DFT results

When trigonal Bi1 Ca1 O6 Sb1 (space group P$\bar{3}$1c) is calculated with HSE06, the calculated band gap is 3.3 eV.
We ran HSE06 on monoclinic O6 Sb1 V1 Y1 (space group Cc) and found that its calculated band gap is 2.9 eV.
When monoclinic Br6 Ir1 Mg1 (space group C2/m) is calculated with HSE06, the calculated band gap is 0.9 eV.
When tetragonal La1 P1 Pd2 Pt1 (space group P4/nmm) is calculated with HSE06, the calculated band gap is 0.0 eV.
We ran HSE06 on tetragonal Br5 Cs2 Mo1 O1 (space group I4mm) (+1.5% biaxial strain in the (001) plane) and found that its calculated band gap is 2.6 eV.
We ran HSE06 on cubic Cl6 Fr2 La1 Na1 (space group Fm$\bar{3}$m) and found that its calculated band gap is 6.5 eV.
We ran LAK on triclinic Bi1 Br5 Cd1 Cl1 Rb1 (space group P1) and found that its calculated band gap is 4.1 eV.
When triclinic Br6 Cs1 Cu1 Y1 (space group P1) is calculated with HSE06, the calculated band gap is 1.9 eV.